Simulation summary

InGeSe (R-3m), point defect Va<sub>Ge</sub> | r2SCAN+rVV10 with HSE06 band edges | number of unpaired electrons in the 0 charge state 0.00 | number of unpaired electrons in the -1 charge state 1 | number of unpaired electrons in the -2 charge state 0.00
In2Al5P3As4 (R3m) | r²SCAN | V/N 23.3 Å^3/atom
TiTaS3 (P21/m) | r²SCAN | resistivity × MFP, worst axis 37.1 ×10⁻¹⁶ Ω m²
CsRbSe<sub>2</sub> (P-62m) | r2SCAN+rVV10 | m<sub>h</sub>* along c 1.1 m0
(10-12)-oriented GdZnIn surface (P6<sub>3</sub>/mmc), terminated by ZnIn over 2 Gd | r²SCAN | γ<sub>surf</sub> 1.00 J/m2
AgCoF4 (P21/c) | HSE | calculated band gap 1.92 eV
YICl (C2/m) | r2SCAN+rVV10 | net spin moment 0.00 μ_B/atom
La<sub>2</sub>Pd<sub>6</sub>Si (Immm) | r²SCAN | dip position in the reflection spectrum 480 nm | dip reflectance 43 %